Simulation summary

According to r²SCAN+rVV10, TiAlO3 (space group #161) (remark: another spin order may be lower) has a total spin moment of 1.0 μB/formula unit. According to DFT (PBE), VMnP (space group #129) (remark: other calculations of this phase find no net moment) has a total spin moment of 1.06 μB/formula unit. According to r²SCAN+rVV10, Ca3MoO6 (space group #14) has a total spin moment of 0.00 μB/formula unit. At the DFT (PBEsol) level, Fe6PtPdNi2 (space group #99) (remark: another spin order may be lower) shows a total spin moment of 18.20 μB/formula unit. According to r²SCAN+rVV10, BiSiTe3 (space group #162) has a total spin moment of 0.00 μB/formula unit. According to r²SCAN+rVV10, Sr3TiBi5 (space group #193) (remark: the magnetic order is undecided) has a total spin moment of 0.00 μB/formula unit. At the r2SCAN meta-GGA level, Hf7Pd16CuSn8 (space group Fm-3m) shows a total spin moment of 0.00 μB/formula unit. According to DFT (PBEsol), LaTiAl2O6 (space group #125) (remark: another spin order may be lower) has a total spin moment of 1.0 μB/formula unit.